Computed values

wurtzite InSb; r²SCAN; conventional cell volume (Z = 2): 140.9 Å³; volume per atom: 35.23 Å³
Al₂C₃Ti₂ in C2/m; GGA-PBEsol; conventional cell volume: 156.8 Å³; number of formula units Z: 2
Ag₂F₈PbZr in Pmmm; r²SCAN; conventional cell volume: 178.0 Å³; number of atoms in the cell: 12
ilmenite-type O₃SnZn; PBEsol+D3; conventional cell volume (hexagonal axes): 342.6 Å³; number of atoms in the cell: 30
B₄MoNbTi₂ in Amm2; r²SCAN; conventional cell volume: 169.7 Å³; number of atoms in the cell: 16; volume per atom: 10.61 Å³
WMoSeTeS2 in P3m1; r2SCAN+rVV10; conventional cell volume (6 atoms): 122.3 Å³
TiSi4C5 in I-4; GFN1-xTB (tight binding); conventional cell volume: 226.7 Å³; number of formula units Z: 2
Ti2O in Pnnm; optB86b-vdW; conventional cell volume (Z = 2): 72.01 Å³; volume per atom: 12.00 Å³